| Compound | Symmetry | Case | observed | Method | Remark | Static dielectric constant |
|---|---|---|---|---|---|---|
| InNaO₂ | R3̄m, #166 | +2.4% (0001) biaxial strain, out-of-plane dimension fixed | - | GGA-PBE | - | 12.9 |
| α-quartz SiO2 | P3221 | -1% uniaxial strain along [0001] | unstrained SiO2 (quartz, P3121): static permittivity 4.52 | GGA-PBEsol | - | 4.7 |
| MgBiO₂Br | Cmcm, #63 | - | - | HSE | - | 36.0 |
| Al₄As₃P | P4̄3m, #215 | - | - | GGA-PBEsol | doubtful | 11.3 |